Computed values

At the r²SCAN+D3(BJ)-ATM level, AlAsO₆Sr₂ (Fm3̄m, cubic) shows a mean atomic volume of 11 Å³/atom.
At the r²SCAN+D3(BJ) level, a substitutional tungsten impurity at the silicon site (W_Si) (site 2 of 2) in silicon(IV) selenide (SiSe₂) (P2₁/c, monoclinic) (substitution level 1/8) shows an a-axis lattice constant of 6.374 Å, a cell length b of 16.91 Å, a unit-cell parameter c of 6.330 Å, an average bond length at the dopant site (4 nearest neighbors) of 2.370 Å and a relative change in mean atomic volume of 2.122 %.
At the DFT-r2SCAN level, CoFeSn₂ (P2/m, monoclinic) shows a logarithmic derivative of the magnetic moment with respect to volume of 1.31 and a bulk modulus of 106 GPa.
At the r²SCAN+rVV10 level, a Ti₃AlC₂(0001) [P6₃/mmc]/PtSe₂(0001) [P3̄m1] junction shows a separation work of 2.97 J/m², a shortest interatomic distance across the interface of 2.43 Å and a junction contact potential of -0.182 eV.
At the DFT-r2SCAN level, AgCr₂O₈Pa (I4̄m2, tetragonal) shows an elastic stiffness C11 of 216 GPa, an elastic stiffness C12 of 101 GPa, an elastic stiffness C13 of 102 GPa, an elastic stiffness C33 of 243 GPa, an elastic stiffness C44 of 25.6 GPa and an elastic stiffness C66 of 17.3 GPa.
According to DFT-r2SCAN, the 99Ru Mössbauer parameters of Al₁₀Ru₂Y (Cmcm, orthorhombic) has an isomer shift (IS) at the Ru site relative to Ru metal of -0.33 mm/s, a quadrupole coupling eQV_zz at the Ru site of 0.15 mm/s, a Ru-site V_zz of 1.90 ×10²¹ V/m² and an asymmetry parameter η of the Ru EFG tensor of 0.38.
According to DFT-r2SCAN, a substitutional niobium impurity at the aluminum site (Nb_Al) in non-crystalline O₅₇.₁₄Al₂₈.₅₇Mg₁₄.₂₉ (site-averaged) (remark: the same calculation in HSE06 failed its lab check; a learned potential made the glass) has a (2+/+) double donor level above the valence band of 2.31 eV, a (+/0) donor level above the valence band of 3.13 eV and a (0/-) acceptor level above the valence band of 3.88 eV.
At the r²SCAN+rVV10 level, Br₅ClCs₂Np (I4mm, tetragonal) shows an energy separation to the next valence band of the same spin of 0.00 eV.
According to DFT-r2SCAN, V4WFe (P4/mmm) has a mean Bader basin volume V_Bader of V of 11.6 Å^3, a mean Bader basin volume V_Bader of W of 18.8 Å^3 and a mean Bader basin volume V_Bader of Fe of 15.3 Å^3.
At the r²SCAN+rVV10 level, non-crystalline Al₂O₃–SiO₂ (51.5 mol% Al₂O₃, 48.5 mol% SiO₂) (remark: a learned potential made the glass; this method failed its lab check; its conductivities tend to be low) shows an Allen-Feldman thermal conductivity at 600 K of 1.47 W/(m·K).
According to DFT-r2SCAN, As₄Mo₅ (I4/m, tetragonal) has a room-temperature resistivity of 46 μΩ-cm.
At the DFT-r2SCAN level, CuMg₅O₆ (C2/m, monoclinic) shows a √⟨u²⟩ per Cartesian component for Cu at 0 K of 0.038 Å, a √⟨u²⟩ per Cartesian component for Mg at 0 K of 0.048 Å and a √⟨u²⟩ per Cartesian component for O at 0 K of 0.052 Å.